First-principles data

| crystal | space group | method | result |
|---|---|---|---|
| Lu1 Mo2 Na1 O8 | I-4, No. 82 | DFT-r2SCAN | unit-cell volume 293.8 Å³; number of atoms in the cell 24 |
| Pd3 Yb1 | Pm-3m, No. 221 | DFT-r2SCAN | unit cell volume (Z = 1) 67.68 Å³; volume per atom 16.92 Å³ |